- orthorhombic NbW3Te6Se2 in Pmm2: r2SCAN+rVV10 Drude plasma frequency 1.47 eV, RMS Fermi velocity 2.63 ×10⁵ m/s, λ × ρ_0 63.4 ×10⁻¹⁶ Ω m², smallest principal plasma frequency 0.51 eV, max. plasma freq. 2.20 eV, resistivity–mean free path product along the best axis 29.8 ×10⁻¹⁶ Ω m²
- MnZn15 in P-6m2: r2SCAN meta-GGA Drude plasma frequency 5.92 eV, RMS Fermi velocity 9.74 ×10⁵ m/s, λ × ρ_0 15.0 ×10⁻¹⁶ Ω m², smallest principal plasma frequency 5.69 eV, max. plasma freq. 6.03 eV, resistivity–mean free path product along the best axis 14.1 ×10⁻¹⁶ Ω m²
- tetragonal TaAuZn2 in P4/mmm: r2SCAN meta-GGA Drude plasma frequency 5.26 eV, RMS Fermi velocity 7.88 ×10⁵ m/s, λ × ρ_0 14.7 ×10⁻¹⁶ Ω m², smallest principal plasma frequency 4.41 eV, max. plasma freq. 5.64 eV, resistivity–mean free path product along the best axis 12.8 ×10⁻¹⁶ Ω m²
- trigonal La2SbS in P-3m1: r2SCAN+rVV10 Drude plasma frequency 2.94 eV, RMS Fermi velocity 4.84 ×10⁵ m/s, λ × ρ_0 30.2 ×10⁻¹⁶ Ω m², smallest principal plasma frequency 1.89 eV, max. plasma freq. 3.34 eV, resistivity–mean free path product along the best axis 23.6 ×10⁻¹⁶ Ω m²
- hexagonal Ti6CuSn2 in P-62m: r2SCAN meta-GGA Drude plasma frequency 1.97 eV, RMS Fermi velocity 2.09 ×10⁵ m/s, λ × ρ_0 29.4 ×10⁻¹⁶ Ω m², smallest principal plasma frequency 1.18 eV, max. plasma freq. 2.98 eV, resistivity–mean free path product along the best axis 14.0 ×10⁻¹⁶ Ω m²
- tetragonal Hf9TiIn2 in P4/mmm: r2SCAN meta-GGA Drude plasma frequency 2.33 eV, RMS Fermi velocity 2.30 ×10⁵ m/s, λ × ρ_0 22.3 ×10⁻¹⁶ Ω m², smallest principal plasma frequency 2.05 eV, max. plasma freq. 2.46 eV, resistivity–mean free path product along the best axis 19.9 ×10⁻¹⁶ Ω m²
- Sc3Rh3GeAs2 in P-62m: r2SCAN meta-GGA Drude plasma frequency 3.59 eV, RMS Fermi velocity 3.86 ×10⁵ m/s, λ × ρ_0 15.9 ×10⁻¹⁶ Ω m², smallest principal plasma frequency 2.48 eV, max. plasma freq. 5.15 eV, resistivity–mean free path product along the best axis 9.06 ×10⁻¹⁶ Ω m²
- orthorhombic MgZrSb2 in Imm2: r2SCAN+rVV10 Drude plasma frequency 2.32 eV, RMS Fermi velocity 4.98 ×10⁵ m/s, λ × ρ_0 48.9 ×10⁻¹⁶ Ω m², smallest principal plasma frequency 1.95 eV, max. plasma freq. 2.62 eV, resistivity–mean free path product along the best axis 39.2 ×10⁻¹⁶ Ω m²
- Rh2ZnGa in P4/mmm: r2SCAN meta-GGA Drude plasma frequency 5.79 eV, RMS Fermi velocity 7.89 ×10⁵ m/s, λ × ρ_0 12.1 ×10⁻¹⁶ Ω m², smallest principal plasma frequency 5.72 eV, max. plasma freq. 5.92 eV, resistivity–mean free path product along the best axis 11.6 ×10⁻¹⁶ Ω m²
- tetragonal Zr3Pd2Zn in P4mm: r2SCAN meta-GGA Drude plasma frequency 3.06 eV, RMS Fermi velocity 3.36 ×10⁵ m/s, λ × ρ_0 19.8 ×10⁻¹⁶ Ω m², smallest principal plasma frequency 2.38 eV, max. plasma freq. 3.35 eV, resistivity–mean free path product along the best axis 16.5 ×10⁻¹⁶ Ω m²
- cubic Ca2Pt2O7 in Fd-3m: r2SCAN meta-GGA Drude plasma frequency 1.42 eV, RMS Fermi velocity 1.32 ×10⁵ m/s, λ × ρ_0 40.0 ×10⁻¹⁶ Ω m², spin polarization of the current -97 %
- tetragonal Ba2Pd4BiSb3 in P-4m2: r2SCAN+rVV10 Drude plasma frequency 3.66 eV, RMS Fermi velocity 4.96 ×10⁵ m/s, λ × ρ_0 20.4 ×10⁻¹⁶ Ω m², smallest principal plasma frequency 1.69 eV, max. plasma freq. 4.32 eV, resistivity–mean free path product along the best axis 15.0 ×10⁻¹⁶ Ω m²